PET-OMAD-S (machine-learned potential) predicts that MgV2S6 (space group C2/m, monoclinic) (biaxially strained by +3% in the (001) plane, cell otherwise fixed) has an energy difference ΔE with respect to the unstrained lattice of 9.266 meV per atom and a ⟨σ_∥⟩ (tension positive) of 1.845 GPa. Tersoff (force field) predicts that wurtzite BeO (space group P63mc) (-2.25% uniaxial strain along [0001], other dimensions held) has an energy difference ΔE with respect to the unstrained lattice of 6.017 meV per atom and a σ (uniaxial, tension positive) of -11.71 GPa. MACE-MPA-0+D3(BJ) (machine-learned potential) gives BaLuAgS3 (space group Cmcm, orthorhombic) (+0.5% biaxial strain parallel to (001)) an energy difference ΔE with respect to the unstrained lattice of 0.451 meV per atom and a ⟨σ_∥⟩ (tension positive) of 0.621 GPa. DFT (LDA) gives CsI2 (space group C2/m) (+2% biaxial strain in the (100) plane, other dimensions held) an energy difference ΔE with respect to the unstrained lattice of 3.329 meV per atom and a ⟨σ_∥⟩ (tension positive) of 0.538 GPa.